Calculated properties

r²SCAN+rVV10 run on monoclinic Ru₃S₅F₂ in P2₁/c, #14 finished: unit cell volume = 1181 Å³, number of atoms in the cell = 80
r²SCAN+rVV10 run on orthorhombic BiInSe₂S in Pnma, #62 finished: cell volume V (Z = 4) = 531.0 Å³
Stillinger-Weber (force field) run on orthorhombic ZnCdHg₈S₄Se₆ in C222, #21 finished: volume of the conventional unit cell = 1051 Å³, number of atoms in the cell = 40, volume per atom = 26.28 Å³
r²SCAN run on Ti4AuC2Sb in P-6m2 finished: cell volume V = 115.0 Å³, number of atoms in the cell = 8
PET-OMat-S (machine-learned potential) run on Mn5Te6 in R-3 finished: volume of the unit cell (hexagonal axes, 33 atoms) = 787.7 Å³, volume per atom = 23.87 Å³
rev-vdW-DF2 run on hexagonal MoReS₄ in P6̄m2, #187 finished: unit cell volume = 105.9 Å³, number of atoms in the cell = 6, volume per atom = 17.64 Å³
PET-MAD-S 1.6 (machine-learned potential) run on orthorhombic MgCd₃Se₂Te₂ in Amm2, #38 finished: volume of the conventional unit cell (16 atoms) = 502.9 Å³
r²SCAN run on tetragonal BaTaN₂ in P4/nmm, #129 finished: unit-cell volume (8 atoms) = 137.8 Å³
GGA-PBEsol run on tetragonal PtAu₃ in P4/mmm, #123 finished: cell volume (4 atoms) = 65.85 Å³
HISS+SOC run on monoclinic InGaAl₄P₂Sb₄ in Cm, #8 finished: cell volume V (Z = 2) = 636.4 Å³
r²SCAN run on cubic Pb₂Si₃O₆(TeO₃)₂ in P2₁3, #198 finished: cell volume V (Z = 4) = 1079 Å³, volume per atom = 14.20 Å³
r²SCAN+rVV10 run on orthorhombic TaPd₂Se₄ in Pbam, #55 finished: volume of the unit cell (28 atoms) = 572.9 Å³
r²SCAN run on orthorhombic Y₃Co₃Ni in Cmcm, #63 finished: conventional cell volume (Z = 4) = 517.7 Å³, volume per atom = 18.49 Å³
r²SCAN run on InGaAl2BSb5 in Cm finished: unit cell volume = 558.0 Å³, number of atoms in the cell = 20
optPBE-vdW run on KNaZnS2 in C2/c finished: unit cell volume (20 atoms) = 500.8 Å³
PET-MAD-S 1.6 (machine-learned potential) run on Y2O3 in Pbcn finished: unit-cell volume (20 atoms) = 282.4 Å³, volume per atom = 14.12 Å³
PET-OMat-S (machine-learned potential) run on monoclinic ZrHf₂PdSi₄ in Pm, #6 finished: unit cell volume (8 atoms) = 135.9 Å³
r²SCAN+rVV10 run on monoclinic Be₂CrCl₆ in C2/m, #12 finished: volume of the conventional unit cell (18 atoms) = 401.6 Å³
MACE-MPA-0 (machine-learned potential) run on tetragonal Ti₆Nb₄CoPd in I4/mmm, #139 finished: unit cell volume (24 atoms) = 397.9 Å³
PET-OMat-S (machine-learned potential) run on DyFeNi4 in P-6m2 finished: cell volume (6 atoms) = 82.37 Å³
r²SCAN run on monoclinic EuGe(PO₄)₂ in C2/m, #12 finished: cell volume V (Z = 2) = 293.0 Å³
r²SCAN run on NaScO2 in I41/amd finished: cell volume (Z = 4) = 180.2 Å³
HSE run on anti-ThCr2Si2-type La₂BiO₂ finished: unit cell volume (Z = 2) = 235.2 Å³, volume per atom = 23.52 Å³
MACE-MPA-0 (machine-learned potential) run on monoclinic HfZrIrP in Pm, #6 finished: cell volume V (Z = 2) = 141.8 Å³, volume per atom = 17.73 Å³
r²SCAN run on hexagonal LaPd₂Hg₃ in P6/mmm, #191 finished: cell volume (Z = 1) = 132.1 Å³, volume per atom = 22.02 Å³
r²SCAN run on HfTiTc2 in Fm-3m finished: volume of the unit cell = 255.5 Å³, number of formula units Z = 4
r²SCAN+rVV10 run on trigonal Hf₅Ge₃Te₄ in P3̄m1, #164 finished: unit-cell volume (12 atoms) = 295.6 Å³, volume per atom = 24.63 Å³
DFT-LDA run on orthorhombic ZrNb₅ in Cmmm, #65 finished: conventional cell volume = 211.4 Å³, number of formula units Z = 2
PBEsol+SOC run on hexagonal Hf₄B₂GeZn in P6̄m2, #187 finished: cell volume (Z = 1) = 133.4 Å³
HSE12 run on hexagonal Fr₆O₂IBr in P6̄m2, #187 finished: unit cell volume (10 atoms) = 429.7 Å³, volume per atom = 42.97 Å³
r²SCAN+rVV10 run on hexagonal Sc₃TiMnP₅ in P6₃/mmc, #194 finished: unit-cell volume (40 atoms) = 693.6 Å³, volume per atom = 17.34 Å³
MEAM (force field) run on orthorhombic PdCu₅ in Cmmm, #65 finished: unit-cell volume (Z = 2) = 143.3 Å³